| crystal | space group | method | result |
|---|---|---|---|
| Ti₃Co | P4/mmm | PET-OMat-S (machine-learned potential) | unit cell volume (4 atoms) 60.11 Å³ |
| Sn₂Hg₃Se₂Te₃ | R3m | DFT (r2SCAN) | unit cell volume (hexagonal axes, 30 atoms) 834.3 Å³ |
| RuP (ruthenium monophosphide) | C2/m | DFT (PBEsol) | conventional cell volume 107.0 Å³; number of atoms in the cell 8 |
| MnMgSe₂ | Cm | PET-OMat-S+D3(BJ) (machine-learned potential) | unit cell volume (24 atoms) 605.2 Å³; volume per atom 25.22 Å³ |